At the r²SCAN level, Pt3AuAl8 intermetallic in Pm-3m, #221 (remark: doubtful) shows a mixing enthalpy with respect to Fm-3m AuAl2 and Fm-3m PtAl2 of -2.355 meV/atom.